{"formula": "Mg5CrS6", "sg": "C2/m", "xc": "r2SCAN", "net spin moment [μB/atom]": 0.00}
{"formula": "(11-1) Sn2Nb2O7 surface", "sg": "C2/m", "case": "terminated by 2 O over SnNb, from the bulk band edges", "xc": "HSE06", "surface electron affinity χ [eV]": 4.71}
{"formula": "TbPdAs", "sg": "Pnma", "xc": "r2SCAN with spin–orbit coupling", "remark": "The undoped crystal's own electrons and holes change the coefficient by 10 μV/K or more up to 10¹⁹ per cm³ at 300 K, up to 10²⁰ at 600 K and up to 10²⁰ at 900 K, and the second set's often at heavier doping and lower temperature too. Those values, of which some even have their sign reversed, hang on the overlap, and on giving electrons and holes the same relaxation time. r2SCAN can close a real gap. In the DFT code and without spin-orbit coupling, HSE06 gives these bands no gap", "S_undoped(300 K) with DOS scattering [μV/K]": 19, "S_undoped(600 K) with DOS scattering [μV/K]": 32, "S_undoped(900 K) with DOS scattering [μV/K]": 39}
{"formula": "copper barium tin sulfide (BaCu2SnS4)", "sg": "P3_121", "xc": "r2SCAN with spin–orbit coupling", "remark": "The undoped crystal's own electrons and holes change the coefficient by 10 μV/K or more up to 10¹⁹ per cm³ at 900 K, and the second set's often at heavier doping and lower temperature too. Those values, of which some even have their sign reversed, hang on the gap, and on giving electrons and holes the same relaxation time. r2SCAN usually makes a gap too narrow. HSE06 gives these bands a gap of 1.60 eV", "undoped Seebeck coefficient at 600 K [μV/K]": -506, "undoped Seebeck coefficient at 900 K [μV/K]": -358}
{"formula": "LaTaO4", "sg": "I41/a", "xc": "vdW-DF-cx", "calculated minimum direct energy gap [eV]": 4.781}
{"formula": "YbYS3", "sg": "Cmcm", "xc": "r2SCAN", "magnitude of the spin contribution to the ytterbium magnetic moment in the presence of SOC [μB]": 0.63}
{"formula": "wurtzite beryllium telluride", "xc": "r2SCAN", "V/N [Å3/atom]": 22.6}
{"formula": "Cu3SnS4", "sg": "P-43m", "xc": "r2SCAN", "band center ε_3p − EF of occupied S states [eV]": -3.89}
{"formula": "Ca3Au2Sn3", "sg": "Cmcm", "xc": "r2SCAN", "free-carrier plasma energy without interband screening [eV]": 3.42, "lowest bare plasma energy over all polarisations [eV]": 2.80, "first (lowest) plasmon energy [eV]": 12.14, "total solar absorptance of an opaque surface [%]": 49, "luminous transmittance T_lum for a 10 nm thin film [%]": 23, "spectral extent of optical hyperbolicity [eV]": 0.00}
{"formula": "garnet Y3Al5O12", "case": "oxygen-vacancy-assisted migration of oxygen-site nitrogen, q=+1", "xc": "r2SCAN", "remark": "this method missed its lab check", "Em (3D) [eV]": 1.43}
{"formula": "HfNbSi2As2", "sg": "P4mm", "xc": "r2SCAN+SOC", "V/N [Å3/atom]": 16.9}
{"formula": "BeCr2S4", "sg": "Fd-3m", "xc": "r2SCAN shifted to the HSE06 gap", "static refractive index n(0)": 2.83, "optical permittivity ε_opt": 7.98, "n at 589 nm": 3.14, "direct absorption onset at α = 1 μm⁻¹ [eV]": 2.44, "calculated absorption onset relative to the band gap [eV]": 0.27, "direct absorption onset at α = 10 μm⁻¹ [eV]": 2.82}